compound & symmetry & theory & total magnetic moment [μB per formula unit] \\
\hline
tetragonal Ra3Bi4O12 & P4/mmm & r2SCAN & 0.00 \\
orthorhombic Cs2CaCoO4 & Pmn2_1 & r2SCAN+U & 0.00 \\